First-principles data

With r2SCAN+U, we obtain for monoclinic NpCaSr₂O₆ (P2₁/c, No. 14) a mean Bader basin volume (Sr) of 17.0 Å³, a mean Bader basin volume (Ca) of 11.5 Å³, a mean Bader basin volume (Np) of 13.7 Å³ and a mean Bader basin volume (O) of 15.2 Å³.

With r2SCAN+rVV10, we obtain for orthorhombic SnZn₂SiN₄ (Pmn2₁, No. 31) a shear modulus of 92 GPa and a Young's modulus of 236 GPa.

Calculations on orthorhombic AlLa₁₂Ge₅ (Immm, No. 71) with DFT-r2SCAN yield a magnetic moment of 0.04 μB per atom.

Calculations on tetragonal BiSr₄Te₂Br (I4/mmm, No. 139) with r2SCAN+rVV10 yield a mean Bader charge (Sr) of 1.46 e, a mean Bader charge (Bi) of -1.94 e, a mean Bader charge (Te) of -1.51 e and a mean Bader charge (Br) of -0.90 e.

Calculations on Tl2Dy2ZrSe6 (C2/m) with r2SCAN+rVV10 (remark: 4f levels left out) yield an energy above hull of 18 meV/atom, a density of 6.67 g/cm³ and a formation energy with spin-orbit coupling of -1.554 eV/atom.

Calculations on the (110) rock-salt HfN surface (Fm3̄m, No. 225) (outermost layer HfN, subsurface HfN) with DFT-r2SCAN yield an outer atoms move out from slab middle (Hf) of -0.03 Å and an outer atoms move out from slab middle (N) of -0.12 Å.

Calculations on rhombohedral CeScB₂O₆ (R3̄, No. 148) with r2SCAN+U yield an electrons per atom (filled shells, Ce 5d) of 1.0, a band centre from the valence band top (filled shells, Ce 5d) of -5.29 eV, an electrons per atom (filled shells, Ce 4f) of 1.2, a band centre from the valence band top (filled shells, Ce 4f) of -0.29 eV, an electrons per atom (filled shells, Sc 3d) of 1.1 and a band centre from the valence band top (filled shells, Sc 3d) of -5.31 eV.

Calculations on Sc2InAl3N6 (P3m1) with PET-MAD-S 1.6 (machine-learned potential) yield a lowest optical phonon at the zone centre (negative if imaginary) of 98.28 cm⁻¹, a mean lattice thermal conductivity at 300 K of 9.318 W/(m K), a lattice thermal conductivity across the c axis at 300 K of 9.797 W/(m K), a lattice thermal conductivity along the c axis at 300 K of 8.360 W/(m K) and a mean lattice thermal conductivity at 300 K with a single isotope of each element of 9.328 W/(m K).